Calculated properties

formula, symmetry, functional, reflectance at a wavelength of 450 nm [%], reflectance at a wavelength of 550 nm [%], reflectance at a wavelength of 633 nm [%], reflectance at a wavelength of 650 nm [%]
Sc2Ru3Zn intermetallic, "R-3m, rhombohedral", DFT-r2SCAN, 61, 61, 64, 64